hexagonal Ti2NbB6 (P6/mmm) was studied in r²SCAN, where its energy above the convex hull equals 0.0 meV atom⁻¹, its atomisation energy per atom equals 6.89 eV/atom, its total density of states (TDOS) at E_F equals 0.22 per eV per atom, its bare Sommerfeld coefficient equals 4.68 mJ/(mol K²) and its density equals 5.34 g/cm³.

BaZnO (Cmcm) was studied in PET-MAD, harmonic, on a structure that the potential relaxed and DFT didn't, where its first phononic band gap edge ratio from a machine-learned interatomic potential (upper/lower, 1 when there is no gap) equals 1.16, its zero-point energy from a machine-learned potential equals 27.8 meV atom⁻¹ and its vibrational contribution to the entropy at T = 298 K (ML potential) equals 113.7 J/(mol K).

Within PBEsol+DMFT, a (0 0 1) slab of cubic V4SiSe8 (F-43m) (t_film = 10.0 Å) is found to have a Sommerfeld constant of 91.36 mJ/(mol K²).

Within r²SCAN, orthorhombic V3Ir5 (Cmmm) is found to have an energy above the convex hull of 43 meV atom⁻¹, an atomisation energy per atom of 6.74 eV/atom, a total density of states (TDOS) at E_F of 0.56 per eV per atom, a bare Sommerfeld coefficient of 10.48 mJ/(mol K²), a density of 16.75 g/cm³ and a SOC-corrected formation energy of -0.536 eV/atom.